r²SCAN predicts that Ga2InN2As (space group P3m1) (at a pressure of 5 GPa) has a change in cell volume of -3.976 %.
r²SCAN gives Sn5Pt2Ca5 (space group C2/m) a lightness in the CIE L*a*b* color space of 71, a CIE a* of -1, a CIELAB yellow-blue coordinate b* of -8 and a C* (CIELAB color) of 8.
r2SCAN+rVV10 gives NdTl3Sb2Se6 (space group C2/m) a heat of formation of -0.8 eV atom⁻¹.
r2SCAN+rVV10 with HSE06 band edges gives the ZrRu(100) [Pm-3m]/BaS(100) [Fm-3m] interface (remark: this method failed a lab check: a barrier's change between two metals on one substrate) a φBn of 0.341 eV and a φBp of 2.72 eV.
r2SCAN+U gives cubic double perovskite MoNiSr2O6 a mean local plus induced spin moment per Ni atom of 2 μB.
rVV10 predicts that Mo3SSe4Te (space group Cm) (biaxially strained by -2.4% in the (100) plane) has an energy relative to the unstrained structure of 8.711 meV atom⁻¹ and an average of the two in-plane principal stresses (tension taken as positive) of -2.836 GPa.
r2SCAN+rVV10 predicts that AcNa2KBr6 (space group R3) has a volume of 34 Å3/atom.
r2SCAN+rVV10 predicts that β-CsCl has an rms atomic displacement of cesium per Cartesian direction at 298 K of 0.187 angstrom and an rms atomic displacement of chlorine per Cartesian direction at 298 K of 0.194 angstrom.
r²SCAN gives the As 3d photoelectron line of Ga4As3P (space group P-43m) (reference: arsenic, in space group 166) an EB referred to the valence-band maximum (VBM) of 40.41 eV, a chemical shift of the core level of -1.29 eV, an initial-state term of the binding energy shift ΔEB of -1.60 eV and a final-state contribution to the core-level shift of 0.31 eV.
HSE06 with spin–orbit coupling predicts that negative charge carriers (e⁻) in PbBa2 (space group Pnma) has a maximum S²σ/τ at 300 K of 5.1 ×10¹⁰ W/(m K² s), a maximum S²σ/τ at 600 K of 14 ×10¹⁰ W/(m K² s) and a maximum S²σ/τ at 900 K of 24 ×10¹⁰ W/(m K² s).
HSE06 gives HgCu2SiSe2S2 (space group C2) a calculated energy band gap of 1.2 eV.
r²SCAN predicts that ZnIr3La2Ge4 (space group P-4m2) has an electric field gradient Vzz at La of 5.69 ×10²¹ V/m², an asymmetry parameter of the electric field gradient at La of 0.86, a size of the La NMR quadrupolar coupling CQ of 28.3 MHz, a highest nuclear quadrupole resonance frequency of lanthanum of 5.59 MHz, an electric field gradient Vzz at Zn of 0.10 ×10²¹ V/m² and an asymmetry parameter of the electric field gradient at Zn of 0.00.
PET-OMat-S (machine-learned potential) gives VZrTi2Ge2 (space group P-4m2) (biaxially strained by -1% in the (001) plane) a volume of 17 Å3/atom.
HSE06 gives N_{C} in T2-Al2MgC2 a trap level Et − Ev (1+/0) of 2.48 eV and a donor ionization energy (1+/0) of 0.01 eV.
r²SCAN predicts that Sc2SiS (space group Cmcm) has a PDOS(EF) of scandium 3d orbitals per eV per atom of Sc of 0.72, a PDOS(EF) of silicon 3p orbitals per eV per atom of Si of 0.12 and a PDOS(EF) of sulfur 3p orbitals per eV per atom of S of 0.065.
r²SCAN gives Y3C (space group R-3m) a bulk modulus B0 of 52 GPa.
r2SCAN+U gives calcite-type VBO3 (space group R-3c) an electric field gradient Vzz at V of 7.56 ×10²¹ V/m², an asymmetry parameter of the electric field gradient at V of 0.00, a size of the V NMR quadrupolar coupling CQ of 9.51 MHz, a highest nuclear quadrupole resonance frequency of vanadium of 2.04 MHz, an electric field gradient Vzz at B of 2.86 ×10²¹ V/m² and an asymmetry parameter of the electric field gradient at B of 0.00.
r²SCAN predicts that InFeLa3S7 (space group P6_3) has a modulus of rigidity (G) of 25.1 GPa, a Young's modulus of 65.4 GPa, a Poisson coefficient of 0.30, a ρ of 4.74 g/cm³, a bulk modulus −V(∂P/∂V) of 54.9 GPa and a universal anisotropic index of 0.18.
r²SCAN predicts that ZnPtRhHf (space group F-43m) has a wavelength of the dip in R(λ) of 530 nm and a reflectance at the dip of 33 %.
r²SCAN gives Pt6Ba2BSb (space group R-3m) an avg. Bader charge (Ba) of 1.34 e, an avg. Bader charge (Pt) of -0.56 e, an avg. Bader charge (B) of 0.26 e and an avg. Bader charge (Sb) of 0.44 e.
r²SCAN predicts that a (101) slab of InCo2Pr (space group Pmma) (Co termination above In and, on the other side, Pr termination above Co) has a mean E_surf of 1.27 J m-2 and an average tensile surface stress (τ11 + τ22)/2 of 1.4 N/m.
r²SCAN predicts that TaMg2Na3O6 (space group C2/m) has a closest Ta–O contact distance of 2.00 angstrom, a closest Mg–O contact distance of 2.12 angstrom and a closest Na–O contact distance of 2.35 angstrom.
r²SCAN gives AlScCa2S5 (space group Cmc2_1) a stiffness coefficient c44 of 30.6 GPa, a stiffness coefficient c55 of 35.8 GPa and a stiffness coefficient c66 of 36.1 GPa.
r²SCAN predicts that ZrLiCsF6 (space group P312) has a lowest ω_opt(Γ) (< 0 if imaginary) of 47.95 cm⁻¹, a mean clamped-ion dielectric constant of 1.991, an isotropically averaged refractive index n(λ → ∞) of 1.411 and a birefringence (ne − no) of -0.002.
PBEsol predicts that H substituting for O in UO2 (space group Fm-3m) (1 in 16) has a substitutional energy of 4.7 eV.
r²SCAN gives SrPtAl11 (space group C2/m) an interband ε2 at 0.5 eV of 146, an interband ε2 at 0.75 eV of 100, an interband ε2 at 1 eV of 73, an interband ε2 at 1.25 eV of 58, an interband ε2 at 1.5 eV of 47 and an interband ε2 at 2 eV of 29.
r2SCAN+rVV10 predicts that a (10-10) slab of CdI2-type GeI2 (space group P-3m1) (I termination above Ge) has a mean tensile surface stress (τ11 + τ22)/2 of 0.0 N/m.
r2SCAN+rVV10 predicts that ZrNp2Tl3S6 (space group C2/m) has a calculated energy gap for the semiconducting spin direction of 2.01 eV.
r2SCAN+rVV10 gives a (130) slab of MgCs2Te2 (space group Ibam) a specific surface energy of 0.2 J m-2.
r²SCAN gives Mo3V3B4 (space group Amm2) a modulus of rigidity (G) of 212 GPa, a Young's modulus of 514 GPa, a Poisson coefficient of 0.21, a ρ of 7.62 g/cm³, a bulk modulus −V(∂P/∂V) of 298 GPa and a universal anisotropic index of 0.03.
HSE06 gives Mg2Zn3Al (space group R-3m) (remark: without LO-TO splitting) a highest Γ-point phonon frequency of 332 cm⁻¹.
r²SCAN gives RuY2La (space group Cmcm) an electric field gradient Vzz at La of -6.50 ×10²¹ V/m², an asymmetry parameter of the electric field gradient at La of 0.08, a size of the La NMR quadrupolar coupling CQ of 32.4 MHz, a highest nuclear quadrupole resonance frequency of lanthanum of 6.93 MHz, an electric field gradient Vzz at Y of 2.89 ×10²¹ V/m² and an asymmetry parameter of the electric field gradient at Y of 0.32.